Calculated properties

compound, symmetry, system, theory, remark, result
PdSnF6, R-3, at 300 K, r2SCAN, -, frequency below which phonons contribute 50% of κL in 100 nm grains 56 cm^-1; frequency below which phonons contribute 90% of κL in 100 nm grains 120 cm^-1
ordered CdSe0.5S0.5, "P-4m2, no. 115", -, r2SCAN+rVV10, -, bulk-to-shear modulus ratio 3.86; vl 3.87 km s⁻¹; vt 1.70 km s⁻¹; average speed of sound 1.92 km s⁻¹; Debye temperature (ΘD) 191 K; minimum lattice thermal conductivity κ_min 0.45 W/mK
211 MAX phase AlTi2C, -, isolated Y impurity, r2SCAN, it replaces Al, ΔH_sol at saturation 1.02 eV; volume difference relative to the pure host 6.5 Å³ per solute atom
WO8P2, "C2/m, no. 12", point defect Cu_i, r2SCAN+rVV10 with HSE06 band edges, further charges may be stable, unpaired-spin count for q = +2 1; unpaired-spin count for q = +1 0.00; unpaired-spin count for q = 0 1
Fm-3m MgO(100) on Pna21 LiB3O5(100), -, -, r2SCAN+rVV10 with HSE06 band edges, -, valence band offset (MgO relative to LiB3O5) 1.79 eV; conduction band offset (MgO relative to LiB3O5) 0.0652 eV
intermetallic ScCo4Al, "F-43m, no. 216", -, r2SCAN, -, bare plasma frequency ωpl 3.49 eV; rms band velocity at the Fermi level 2.35 ×10⁵ m/s; electrical resistivity times electron MFP 10.5 ×10⁻¹⁶ Ω m²; spin polarization P of the electric current -21 %
In2NiGeO6, "R3, no. 146", -, HSE06, -, computed bandgap energy 3.2 eV
zirconium titanium vanadium sulfide ZrTiVS6, "P3m1, no. 156", on the lattice of ZrTiSnS6, rVV10, -, lowest q = 0 optical phonon frequency ν_opt (minus sign if imaginary) -191.2 cm^-1
intermetallic V2ReCo, "P4_2/mmc, no. 131", -, r2SCAN+rVV10, -, "W_adh with MgO(001) (DFT, r²SCAN+rVV10) 1.17 J m-2; r2SCAN+rVV10 wetting ratio with MgO(001) 0.17"
Tl2CdPbS4, I-42m, -, r2SCAN, -, C13 15.71 GPa; C33 85.10 GPa; C44 8.47 GPa; νH 0.313; longitudinal sound speed in the polycrystalline material 2.635 km s⁻¹; transverse wave speed cT in a polycrystalline solid 1.373 km s⁻¹
C12H18N8O6, "P-1, no. 2", -, r2SCAN+rVV10 shifted to the HSE06 gap, -, refractive index n at 51° from [100] (λ = 589 nm) 1.50; refractive index n at 48° from [100] (λ = 589 nm) 1.86; refractive index n at 45° from [010] (λ = 589 nm) 1.95
intermetallic LaCu3Zn2, "Cmcm, no. 63", -, r2SCAN, -, "bare plasma frequency ωpl 3.57 eV; rms band velocity at the Fermi level 4.78 ×10⁵ m/s; electrical resistivity times electron MFP 20.2 ×10⁻¹⁶ Ω m²; ωp,min 3.15 eV; largest principal plasma frequency 3.85 eV; ρ × λ (best axis) 17.7 ×10⁻¹⁶ Ω m²"